Simulation summary

formula, symmetry, case, theory, remark, result
Sr3CrP3, Cmce, -, r2SCAN+rVV10, -, mean Bader charge (Sr) 1.42 e; mean Bader charge (Cr) 0.90 e; mean Bader charge (P) -1.72 e
W, Im-3m, at 600 K, DFT (r2SCAN), -, frequency below which heat is carried (50%) 136 cm-1; frequency below which heat is carried (90%) 181 cm-1
Pt6CuSb, I4/mmm, -, r2SCAN+SOC, -, density of states within about 0.4 eV of the Fermi level 0.693 states/eV per atom
orthorhombic Si2N2O, -, "diffusion of interstitial molybdenum, doubly positive, unpaired electrons: 4", DFT (r2SCAN), -, migration barrier (along [0 0 1]) 0.47 eV
CaMn2As2, P-3m1, -, DFT-PBEsol, not the ground state; without LO-TO splitting, top optical phonon 285 cm⁻¹
DyP5, P21/m, -, DFT (r2SCAN), -, mean on site force constant (Dy) 127 N/m; mean on site force constant (P) 202 N/m
MgHfPt4Si2, Amm2, -, DFT (r2SCAN), -, elastic constant (C44) 89.5 GPa; elastic constant (C55) 55.2 GPa; elastic constant (C66) 79.6 GPa
LiCa2Si3, Pnnm, -, DFT (r2SCAN), -, field gradient Vzz (Li) -0.02 ×10²¹ V/m²